Calculated properties

| formula | space group | functional | remark | result |
|---|---|---|---|---|
| Fe4AsPO11 | #1 | SevenNet-l3i5 (machine-learned potential) | not the ground state | volume of the unit cell 194.9 Å³; number of formula units Z 1 |
| potassium molybdenum sulfide KMo6S6 | #174 | r2SCAN+rVV10 | - | cell volume 280.8 Å³; number of atoms in the cell 13; volume per atom 21.60 Å³ |
| beryllium chromium fluoride BeCrF4 | #15 | r2SCANh | - | unit cell volume (24 atoms) 325.9 Å³ |
| praseodymium palladium antimonide Pr3Pd6Sb5 | #59 | r2SCAN | - | unit cell volume (28 atoms) 617.7 Å³ |